Calculated properties

1. orthorhombic Nb₂TaSi₆ in C222: PBEsol (remark: without LO-TO splitting) highest Γ-point phonon frequency 402 cm^-1
2. orthorhombic AlZnIrCa in Cmc2₁: r2SCAN Fermi-level DOS projected onto Ca 3d orbitals (per eV per Ca atom) 0.37, Fermi-level DOS projected onto Ir 5d orbitals (per eV per Ir atom) 0.44, Fermi-level DOS projected onto Zn 3d orbitals (per eV per Zn atom) 0.013, Fermi-level DOS projected onto Al 3p orbitals (per eV per Al atom) 0.70
3. orthorhombic Al₂Mn in Cmmm: r2SCAN (remark: metallic, and in good metals electrons carry most of the heat) B/G ratio 1.25, speed of sound (longitudinal) 6.82 km s⁻¹, transverse elastic wave velocity v_t 4.25 km s⁻¹, mean sound speed 4.68 km s⁻¹, Debye characteristic temperature 574 K, κ_min 1.4 W/(m K)
4. tetragonal Pd₃V₂Nb in P4/mmm: PBEsol D(E) averaged from about 0.2 eV below to about 0.2 eV above E_F 0.882 states/eV per atom, polycrystalline shear modulus in the Voigt-Reuss-Hill approximation 97.26 GPa, modulus of elasticity (Hill average) 254.0 GPa, elastic modulus C11 422.3 GPa, elastic modulus C12 80.87 GPa, elastic modulus C13 149.3 GPa
5. Rb2U2HfTe6 in C2/m: r²SCAN+rVV10 number of electrons in occupied 5s states per Te atom 1.7, centre of gravity of the occupied Te 5s states with respect to the Fermi energy -11.37 eV, number of electrons in occupied 5p states per Te atom 4.6, centre of gravity of the occupied Te 5p states with respect to the Fermi energy -2.99 eV
6. tetragonal Bi₂O₃ in P-42₁c, interstitial lithium atom (Liᵢ), in the growth environment that most promotes this defect: r²SCAN with HSE06 band edges E_f(q = +1, E_F = E_VBM) -1.32 eV, E_f(q = 0, E_F = E_VBM) 1.35 eV
7. tetragonal BeCd₄Te₅ in I-4: r²SCAN+rVV10 high-frequency edge of the phonon DOS 424 cm^-1, maximum ω_LO(Γ) 423 cm^-1, phonon band center 134 cm^-1, θ_D (from mean phonon frequency) 257 K, largest phonon band gap 242 cm^-1, vibrational energy at 0 K 24.9 meV/atom
8. rhombohedral NiRbPO₄ in R-3: r²SCAN+U energy above hull (E_hull) 0.0 meV/atom, calculated density 3.97 g/cm^3
9. orthorhombic Al₄FeSr in Pmma: r2SCAN unscreened plasma frequency 2.62 eV, rms Fermi velocity ⟨v_F²⟩^(1/2) 4.10 ×10⁵ m/s, electrical resistivity times electron MFP 31.5 ×10⁻¹⁶ Ω m², ħω_p,min 1.53 eV, highest plasma frequency ω_p in any direction 3.54 eV, ρλ product along the best axis 16.9 ×10⁻¹⁶ Ω m²
10. orthorhombic Ti₄MgN₂ in Cmcm: r2SCAN (remark: the magnetic order is undecided) magnetic moment per atom 0.00 μ_B/atom
11. InAsTe3 in P21/m: r²SCAN+rVV10 magnetic moment per atom 0.00 μ_B/atom
12. trigonal Cu₂Mg₂Ba₃Sb₄ in P-3m1: HSE06 + spin-orbit coupling intrinsic a-axis conductivity per unit relaxation time (σ_a/τ) at room temperature 6.8e-05 ×10¹⁸ per Ω m s, intrinsic a-axis conductivity per unit relaxation time (σ_a/τ) at T = 600 K 0.044 ×10¹⁸ per Ω m s, intrinsic a-axis conductivity per unit relaxation time (σ_a/τ) at T = 900 K 0.46 ×10¹⁸ per Ω m s, σ_c/τ (undoped, 300 K) 8.5e-06 ×10¹⁸ per Ω m s, σ_c/τ (undoped, 600 K) 0.0037 ×10¹⁸ per Ω m s, σ_c/τ (undoped, 900 K) 0.030 ×10¹⁸ per Ω m s